Q: What does r²SCAN give for titanium digermanide (TiGe$_{2}$) [#180]?
A: The average linear TEC at T = 1000 K is 13.8 ppm/K.

Task: estimate the G0W0 with spin-orbit coupling result for GaIn$_{7}$O$_{12}$ [#15].
Answer: computed E$_{gap}$ 3.0 eV

Task: estimate the r2SCAN+SOC result for p-type carriers in ilmenite-type TlSbO$_{3}$.
Answer: S (900 K, doping 1e+18 cm⁻³) 647 μV K⁻¹, S (900 K, doping 1e+19 cm⁻³) 450 μV K⁻¹, S (900 K, doping 1e+20 cm⁻³) 262 μV K⁻¹ and S (900 K, doping 1e+21 cm⁻³) 128 μV K⁻¹

Task: estimate the MACE-MPA-0 (machine-learned potential) result for SnInCu$_{2}$Pt$_{2}$ [#107].
Answer: softest optical mode frequency at q = 0 (negative if unstable) 66.16 cm-1

Q: What does the Boltzmann equation for a metal (r2SCAN, scaled by Ziman's formula, with PBEsol's spin-orbit correction) give for Re$_{3}$TiSc$_{2}$ [#166]?
A: The r2SCAN Ziman electron-phonon resistivity at 77 K, SOC-corrected where applicable is 3.53 μΩ-cm.

Q: What does r2SCAN+rVV10 give for Ag$_{3}$Gd$_{2}$CsSe$_{5}$ [#63]?
A: The highest lattice vibrational frequency is 195 cm-1, the average phonon frequency ⟨ω⟩ is 108 cm-1, the Debye temperature from the first moment of the phonon density of states is 208 K, the largest phonon band gap is 11 cm-1, the zero-point vibrational energy is 20.2 meV per atom and the constant-volume specific heat (Cv, 298 K) is 0.229 J/(g K).

Task: estimate the r²SCAN result for a V$_{4}$SiSb$_{2}$(110) slab [#140] (terminated by a half-occupied layer of Sb over 2 V).
Answer: direction-averaged surface stress (tensile positive) 1.7 N/m

Q: What does r2SCAN+rVV10 with HSE06 band edges give for a lithium-site vacancy ($\mathrm{V_{Li}}$) in HgLiCsS$_{2}$ [#67] (at the allowed chemical potentials that minimize its formation energy) (remark: further charges may be stable)?
A: The formation energy (charge +3, Fermi level at VBM) is 0.47 eV, the formation energy (charge +2, Fermi level at VBM) is 0.72 eV, the formation energy (charge +1, Fermi level at VBM) is 0.56 eV and the formation energy (charge -1, Fermi level at VBM) is 2.37 eV.